Calculated properties

Calculations on a (001)-oriented AuLa surface [Pnma] (outermost layer AuLa, subsurface AuLa) with r2SCAN meta-GGA yield a surface energy per unit area of 0.92 J/m².

Calculations on a (20-1)-oriented monoclinic GeP surface with r2SCAN+rVV10 yield a surface energy per unit area of 0.16 J/m².